Formula & Space group & Theory & Remark & ΔE$_{f}$ [eV/atom] \\
\hline
MnSb$_{2}$Se$_{5}$ & P2$_{1}$/m & HSE06+D3 & - & -0.37 \\
Na$_{2}$Be$_{4}$B$_{4}$O$_{11}$ & P1 & vdW-DF-cx & - & -2.58 \\
yttrium scandium silver sulfide YSc$_{2}$Ag$_{3}$S$_{6}$ & P31m & SevenNet-0+D3(BJ) (machine-learned potential) & - & -1.36 \\
potassium mercury chloride K$_{2}$HgCl$_{4}$ & C2/m & MS1 & - & -1.45 \\
manganese cadmium oxide Mn$_{3}$CdO$_{4}$ & R-3m & HSE06 & doubtful: it includes the strain energy of another functional's geometry & -1.63 \\
hafnium titanium germanide Hf$_{2}$TiGe$_{2}$ & C2/m & rev-vdW-DF2 & doubtful: it includes the strain energy of another functional's geometry & -0.57 \\
strontium zinc ruthenium oxide Sr$_{2}$ZnRuO$_{6}$ & P2$_{1}$/c & r2SCAN & - & -2.07 \\
AlTa$_{2}$C MAX phase & P6$_{3}$/mmc & OFR2 & - & -0.59 \\